Calculated properties

hybrid DFT (HSE06) gives BeMn2O3 (Imm2) (on the lattice of BeZn2O3) a calculated band gap of 1.62 eV. DFT (r2SCAN) gives Ag1 Ca1 La1 S3 (Cmcm, #63) (remark: has imaginary modes; without LO-TO splitting) a top optical phonon of 285 cm⁻¹. r2SCAN+rVV10 predicts that SrMg (110) (Pm$\bar{3}$m)/ZnTe (110) (F$\bar{4}$3m) (remark: this method failed a lab check: work of separation) has a work of separation of 1.30 J/m². r2SCAN with HSE06 band edges predicts that an Al vacancy in Al2 Ca1 F2 O8 Sr5 (Fmm2, #42) has an emission width at 300 K (electron capture at charge -2) of 0.71 eV.